tetragonal Ga2 La1 Pt1 Rh1 in No. 129; DFT-r2SCAN; unscreened plasma energy of free electrons 4.62 eV; least unscreened plasma energy over polarisations 2.98 eV; lowest plasmon 12.78 eV; plasmonic quality −ε1/ε2 at 633 nm 0.05; sunlight absorbed by an opaque piece 38 %; daylight through a 10 nm film 29 %
trigonal Br3 Cl4 Nb3 S1 in No. 156; r2SCAN+rVV10; electrons per atom (filled shells, Nb 4d) 3.9; electrons per atom (filled shells, S 3p) 4.3; band centre from the valence band top (filled shells, S 3p) -3.09 eV; electrons per atom (filled shells, Br 4p) 5.1; band centre from the valence band top (filled shells, Br 4p) -3.93 eV; electrons per atom (filled shells, Cl 3p) 5.4
rhombohedral Ge1 Rh1 Te3 in No. 148, absolute temperature 600 K; r2SCAN+rVV10; lattice thermal conductivity within one 100 nm grain (a) 4.1 W/(m K); lattice thermal conductivity within one 100 nm grain (b) 4.1 W/(m K); lattice thermal conductivity within one 100 nm grain (c) 0.42 W/(m K)
YbMgPd in Pnma; DFT-r2SCAN; elastic constant (C44) 35.1 GPa; elastic constant (C55) 24.3 GPa; elastic constant (C66) 34.0 GPa
AcMnIO6 in P312; DFT-r2SCAN; mean electron mass 0.64 m_e
monoclinic Hf2 Np1 Se6 in No. 12; r2SCAN+rVV10; field gradient Vzz (Hf) -5.61 ×10²¹ V/m²; field gradient's asymmetry (Hf) 0.12; quadrupole coupling size (Hf) 457 MHz; highest NQR line (Hf) 97.9 MHz
monoclinic Cl6 H2 Pu1 in No. 15; r2SCAN+rVV10; net moment 0.44 μB/atom
triclinic Ni2 Rb2 Se4 Zr1 in No. 2; DFT-r2SCAN; net moment 0.00 μB/atom
tetragonal BaMoO4; DFT-HSE06; calculated band gap 5.73 eV; vs measured: optical gap 4.3 eV (scheelite, powder, solid-state synthesis at 900 C, crystallite size 154 nm, UV-Vis absorption)
tetragonal F5 Fr2 Ni1 in No. 123; r2SCAN+U; electron density of states mass 11 m_e; effective density of conduction states at 300 K 9.3e+20 per cm³; distance to the next conduction band of its spin 1.47 eV; hole mass 1.8 m_e; hole density of states mass 5.9 m_e; effective density of valence states at 300 K 3.6e+20 per cm³
monoclinic Pb5 Sr1 Te6 in No. 12; PET-OMat-S (machine-learned potential); shear modulus (Hill average) 18.49 GPa; Young's modulus (Hill average) 47.65 GPa; Poisson's ratio (Hill average) 0.289; longitudinal speed of sound in a polycrystal 2.926 km/s; transverse speed of sound in a polycrystal 1.595 km/s; elastic Debye temperature 160.4 K
monoclinic Cr5 Cs1 S8 in No. 12; DFT-HSE06; calculated least direct gap 2.07 eV
orthorhombic Al1 Er1 Ge1 O5 in No. 55, (201) face; DFT-r2SCAN (remark: with the H2O split); adsorption energy of H2O on a metal or metalloid ion -1.50 eV; adsorption energy of H2O on a metal or metalloid ion less that of NH3 -0.23 eV
orthorhombic Cu1 Mg6 Rh5 in No. 71; DFT-r2SCAN; interband ε2 (0.5 eV) 72; interband ε2 (0.75 eV) 31; interband ε2 (1 eV) 21; interband ε2 (1.25 eV) 20; interband ε2 (1.5 eV) 21; interband ε2 (2 eV) 17
monoclinic Ru1 Y2 Zn2 in No. 12; DFT-r2SCAN; mean Bader charge (Y) 1.54 e; mean Bader charge (Ru) -1.62 e; mean Bader charge (Zn) -0.73 e
tetragonal Cr1 O7 Sb1 Sr3 in No. 107, Sb-121 Mossbauer data; DFT-r2SCAN; isomer shift against InSb (Sb) 8.46 mm/s; quadrupole coupling (Sb) 7.85 mm/s; field gradient Vzz (Sb) -17.9 ×10²¹ V/m²; field gradient's asymmetry (Sb) 0.00